Computed values

We ran PET-OMat-S (machine-learned potential) on RuCoB (Fmmm) and found that its unit cell volume (24 atoms) is 243.0 Å³ and its volume per atom is 10.12 Å³.

We ran GGA-PBEsol on Ga3PAsSb (P3m1, No. 156) and found that its volume of the unit cell (Z = 4) is 568.5 Å³.

We ran MACE-MPA-0 (machine-learned potential) on Ba2ScTaO6 (P4/mmm) and found that its volume of the unit cell is 144.2 Å³ and its number of formula units Z is 1.

When Y5AgSe8 (I-4) is calculated with r²SCAN, the conventional cell volume is 663.5 Å³ and the number of atoms in the cell is 28.

When the hafnium zirconium antimonide HfZrSb (Pnma, No. 62) is calculated with r²SCAN, the cell volume V (12 atoms) is 267.2 Å³.

When the silver scandium gold silicide AgScAu2Si2 (Amm2, No. 38) is calculated with HSE03, the cell volume (12 atoms) is 211.1 Å³.

We ran GGA-PBEsol on the Ir-In compound IrIn (C2/m, No. 12) and found that its unit cell volume (Z = 10) is 359.0 Å³.

We ran r2SCAN+rVV10 on Y2Ag2Te3Se (Cm, No. 8) and found that its cell volume V is 447.5 Å³, its number of formula units Z is 2 and its volume per atom is 27.97 Å³.

When the rubidium holmium technetium germanide Rb4Ho4TcGe (P-1, No. 2) is calculated with r²SCAN, the unit cell volume (40 atoms) is 1934 Å³ and the volume per atom is 48.34 Å³.

When Na6BaI8 (Fm-3m) is calculated with r2SCAN+rVV10, the volume of the unit cell is 2164 Å³ and the number of formula units Z is 4.

When the Co-Ag-Cu compound CoAg2Cu (P-6m2, No. 187) is calculated with GGA-PBE, the unit cell volume is 59.27 Å³ and the number of formula units Z is 1.

We ran GGA-PBEsol on Fr2PdPtO4 (Amm2) and found that its cell volume V is 399.6 Å³ and its number of atoms in the cell is 16.

We ran r²SCAN on the scandium indium aluminum nitride Sc2InAlN4 (Pm, No. 6) and found that its unit cell volume is 108.4 Å³ and its number of atoms in the cell is 8.

We ran r2SCAN+rVV10 on the potassium selenide K2Se3 (Immm, No. 71) and found that its unit cell volume (10 atoms) is 280.5 Å³.

When Sr2InTaO6 (Fm-3m) is calculated with LDA, the unit cell volume is 530.4 Å³ and the number of formula units Z is 4.

We ran PBE+D3(BJ) on Bi3SbSTe5 (P1, No. 1) (remark: doubtful: it relaxed to a cell whose proportions differ from the given one's by over 8%) and found that its volume of the unit cell is 318.5 Å³, its number of atoms in the cell is 10 and its volume per atom is 31.85 Å³.

When the gadolinium scandium sulfide GdScS3 (Pnma, No. 62) is calculated with r2SCAN0, the unit cell volume is 430.6 Å³, the number of formula units Z is 4 and the volume per atom is 21.53 Å³.

We ran GGA-PBEsol on Hf4Ir3RhCo4Ga4 (P-43m) and found that its volume of the unit cell is 230.4 Å³ and its number of atoms in the cell is 16.

We ran GGA-PBEsol on the scandium oxide ScO2 (C2/m, No. 12) and found that its conventional cell volume (Z = 4) is 124.6 Å³ and its volume per atom is 10.38 Å³.

When Sr(NO3)2 (Pa-3, No. 205) is calculated with BLYP, the cell volume V is 517.7 Å³ and the number of atoms in the cell is 36.

When beta-Cu2P2O7 (C2/m) is calculated with GGA-PBE, the volume of the conventional unit cell is 258.7 Å³, the number of formula units Z is 2 and the volume per atom is 11.76 Å³.

When Hf2Si3CGe4 (R3m, No. 160) is calculated with GGA-PBEsol, the conventional cell volume (hexagonal axes, 30 atoms) is 518.0 Å³ and the volume per atom is 17.27 Å³.

When the strontium zirconium platinum antimonide Sr2ZrPt3Sb4 (P-4m2, No. 115) is calculated with LDA, the cell volume is 235.6 Å³ and the number of atoms in the cell is 10.

We ran GGA-PBEsol on AsSeO (I4/mmm, No. 139) and found that its unit cell volume is 194.3 Å³ and its number of atoms in the cell is 12.